Calculated properties

| Crystal | Case | Theory | Remark | Only stable defect charge [e] |
|---|---|---|---|---|
| elemental silicon-I | Li–Ge complex (Li_i–Ge_Si) | HSE06 hybrid DFT | shallow levels aren't counted | 1 |